Calculated properties

r2SCAN predicts that Hf1 O6 Sr2 Tc1 [Fm3̄m] has a calculated smallest direct gap of 1.41 eV and a calculated band gap in the presence of spin-orbit coupling of 0.98 eV.

HSE06 predicts that Ba1 Sn1 Te4 Tl2 [I4̄2m] has a calculated smallest direct gap of 1.00 eV, a calculated band gap in the presence of spin-orbit coupling of 0.70 eV and a calculated direct gap Eg,dir with spin-orbit coupling included of 0.94 eV.